With r²SCAN+U, we obtain for Y5W2O12 [C2/m] a magnetic moment per atom of 0.05 μB/atom. Calculations on V3N2 [R-3c] with r2SCAN yield a ρλ along the worst axis of 11.5 ×10⁻¹⁶ Ω m².